Computed values

RPBE against the same mixture relaxed again predicts that Nb3Y6C8 [P-31m] (compare: mixture) has a RPBE energy relative to the mixture of competing phases of 92 meV atom⁻¹.
RPBE against the same mixture relaxed again predicts that PdHf4C3 [R-3m] (compare: mixture) has a RPBE energy relative to the mixture of competing phases of 48 meV atom⁻¹.
RPBE against the same mixture relaxed again predicts that MoKO3 [Pm-3m] (compare: mixture) has a RPBE energy relative to the mixture of competing phases of 133 meV atom⁻¹.